Calculated properties

Formula	Symmetry	Theory	Result
TaWCrN₃	P3m1	DFT (r2SCAN)	cell volume V (6 atoms) 60.88 Å³; volume per atom 10.15 Å³
CuAlSe₂	P4₂/m	MACE-MPA-0 (machine-learned potential)	volume of the conventional unit cell 215.6 Å³; number of atoms in the cell 8; volume per atom 26.96 Å³
ordered CdS₀.₅Se₀.₅	P-4m2	DFT (PBE)	unit cell volume 223.2 Å³; number of atoms in the cell 8; volume per atom 27.90 Å³
KBaNiO₃	Cmce	PBE+U	volume of the conventional unit cell 852.5 Å³; number of atoms in the cell 48
Ba₃As₂Sb	P-62m	PET-OMat-S+D3(BJ) (machine-learned potential)	volume of the conventional unit cell 455.1 Å³; number of atoms in the cell 12
TiO2	P3221	DFT (PBE)	volume of the unit cell 180.8 Å³; number of formula units Z 3
TaW₆Mo₂As	P4/nmm	DFT (r2SCAN)	conventional cell volume (Z = 2) 322.6 Å³
LaZn₃Si	I4mm	MACE-MPA-0 (machine-learned potential)	unit cell volume 192.2 Å³; number of formula units Z 2; volume per atom 19.22 Å³
GeSe₃	P4₃	r2SCAN+rVV10	unit cell volume (16 atoms) 422.7 Å³; volume per atom 26.42 Å³
B31 NiSi	-	SOGGA	unit cell volume (8 atoms) 93.40 Å³; volume per atom 11.67 Å³
Sr₂Ni₂GaGe	P4mm	DFT (r2SCAN)	volume of the unit cell (Z = 1) 135.2 Å³
Cu2HgSiSeS2Te	Cm	SevenNet-l3i5 (machine-learned potential)	unit-cell volume (Z = 2) 365.4 Å³